| compound | symmetry | theory | result |
|---|---|---|---|
| CrRuAs | P-62m, no. 189 | GGA-PBE | volume of the conventional unit cell (9 atoms) 132.6 Å³; volume per atom 14.73 Å³ |
| CsKCd2P2 | C2/m, no. 12 | r2SCAN+D3(BJ)-ATM | volume of the conventional unit cell 355.5 Å³; number of formula units Z 2 |
| CrP3O9 | Cc, no. 9 | PBE+U | volume of the conventional unit cell 734.8 Å³; number of atoms in the cell 52; volume per atom 14.13 Å³ |
| PdTlPb2I | P4/mmm, no. 123 | r2SCAN+rVV10 | volume of the conventional unit cell 157.1 Å³; number of atoms in the cell 5 |
| Fe14IrGe | Cmmm, no. 65 | r²SCAN | volume of the conventional unit cell (Z = 2) 388.2 Å³; volume per atom 12.13 Å³ |
| Na5H7S4O18 | P-1, no. 2 | r²SCAN | volume of the conventional unit cell 367.9 Å³; number of atoms in the cell 34 |
| PaOBr3 | C2/m | CHGNet 0.3.0+D3(BJ) (machine-learned potential) | volume of the conventional unit cell (Z = 4) 583.5 Å³ |
| WAlS4 | Cmmm, no. 65 | SOGGA | volume of the conventional unit cell 220.4 Å³; number of atoms in the cell 12 |
| α-Bi2Se3 | - | revPBE+D3 | volume of the conventional unit cell (hexagonal axes, 15 atoms) 413.6 Å³ |
| Ca2ZnTeS2 | Cmc21 | HSE | volume of the conventional unit cell (Z = 4) 729.8 Å³ |
| Y2NiO4 | I4/mmm, no. 139 | r²SCAN | volume of the conventional unit cell 166.1 Å³; number of atoms in the cell 14 |
| RuCuZnSn | F-43m, no. 216 | optB88-vdW | volume of the conventional unit cell 246.0 Å³; number of atoms in the cell 16 |
| YZrGe | I4/mmm, no. 139 | r²SCAN | volume of the conventional unit cell (Z = 4) 275.6 Å³ |
| Si7C | P-43m | MEAM (force field) | volume of the conventional unit cell (8 atoms) 140.7 Å³; volume per atom 17.59 Å³ |
| Al2SeS | R3m, no. 160 | r2SCAN+rVV10 | volume of the conventional unit cell (hexagonal axes) 559.5 Å³; number of atoms in the cell 24 |
| LuCuP2 | P4/nmm, no. 129 | MACE-MPA-0 (machine-learned potential) | volume of the conventional unit cell 128.6 Å³; number of atoms in the cell 8 |